Ba8CaMg2 [No. 71]
functional: DFT (r2SCAN)
shear modulus G: 5.2 GPa
Young modulus: 13.4 GPa
Poisson's ratio ν: 0.28
mass density: 3.34 g/cm3
bulk modulus of elasticity: 10.1 GPa
universal anisotropy index A^U: 1.1

LaCu2InSn [P4/nmm]
functional: DFT (r2SCAN)
⟨ε2^inter⟩ (800–2500 nm): 24